Crystal	Symmetry	System	Theory	Result	lab value
AgLa2P2O	C2/m	-	r2SCAN meta-GGA	a 15.31 angstrom; cell parameter along the b axis 4.341 angstrom; lattice constant c 10.16 angstrom; density ρ 6.048 g/cm³; average nearest-neighbor distance ⟨dNN⟩ 2.400 angstrom; interaxial angle β in the conventional cell 131.0 deg	-
V2S5	P21/m	+1% uniaxial strain along [010]	r2SCAN+D3(BJ)	a 7.474 angstrom; cell parameter along the b axis 4.511 angstrom; lattice constant c 8.332 angstrom; density ρ 3.101 g/cm³; average nearest-neighbor distance ⟨dNN⟩ 2.156 angstrom; minimum first-shell distance around V 2.027 angstrom	unstrained V2S5 (phase not stated): density = 3 g/cm³ (288 to 298 K)
Nb2CSe2	-	free-standing 2D crystal	r2SCAN meta-GGA	a 3.335 angstrom; thickness excluding van der Waals radii 5.889 angstrom	-
LiCd2AlSe4	I-4	Ni substituting for Al, 1 in 5	r2SCAN meta-GGA	a 5.888 angstrom; lattice constant c 11.81 angstrom; ⟨dNN⟩ (dopant site, 4-fold coordination) 2.348 angstrom; change in average atomic volume -0.423 %	-
B2 PdMn	-	Ir replacing Pd, 1 out of 16	r2SCAN meta-GGA	a 3.102 angstrom; ⟨dNN⟩ (dopant site, 8-fold coordination) 2.657 angstrom; change in average atomic volume -0.611 %	-
BiCrTe2	R-3m	pressurized to 3 GPa	DFT (PBEsol)	a 3.628 angstrom; lattice constant c 27.75 angstrom; density ρ 8.128 g/cm³; average nearest-neighbor distance ⟨dNN⟩ 2.726 angstrom; minimum first-shell distance around Bi 3.059 angstrom; d_max from Bi to its first coordination shell 3.059 angstrom	-
Ni3Cr3Ca2SrP6	F222	pressurized to 6 GPa	r2SCAN meta-GGA	a 5.359 angstrom; cell parameter along the b axis 10.52 angstrom; lattice constant c 16.08 angstrom; density ρ 5.024 g/cm³; average nearest-neighbor distance ⟨dNN⟩ 2.384 angstrom; minimum first-shell distance around Sr 3.066 angstrom	-
Sc3YO6	R-3	-	HSE06 hybrid DFT	a 5.539 angstrom; lattice constant c 14.87 angstrom; density ρ 4.032 g/cm³; average nearest-neighbor distance ⟨dNN⟩ 2.084 angstrom	-